Calculated properties

| Formula | Space group | Theory | Remark | Net moment per formula unit [μB] |
|---|---|---|---|---|
| HoPd2B2C | I4/mmm | r2SCAN | 4f moments left out | 0.00 |
| Ni2GaAlS5 | P3m1 | r2SCAN+rVV10 | - | 0.00 |
| BiAs | R3m | vdW-DF-cx | - | 0.00 |
| Zr3SnO8 | P1 | r2SCAN | - | 0.00 |